Simulation summary

CaPtWO6 (calcium platinum tungsten oxide) in P312, trigonal / DFT-LDA / mean atomic volume: 12.4 Å3/atom
YRhTe (yttrium rhodium telluride) in F-43m, cubic / DFT (r2SCAN) / mean atomic volume: 22.9 Å3/atom
Tl6WCl12 in R-3 / r²SCAN+rVV10 / mean atomic volume: 29.8 Å3/atom
AgCa2GaTe4 (silver calcium gallium telluride) in I-42m, tetragonal / DFT (PBEsol) / mean atomic volume: 36.0 Å3/atom